Calculated properties

crystal; space group; method; energy of formation [eV/atom]
U₃Si₂C₂; I4/mmm, #139; DFT (r2SCAN); -0.40
RhTi₂Se₄; C2/m, #12; DFT (r2SCAN); -1.08
ZrNiIrSn; F4̄3m, #216; DFT (r2SCAN); -0.55
LaNiCuAl2; P4/nmm; SevenNet-0 (machine-learned potential); -0.53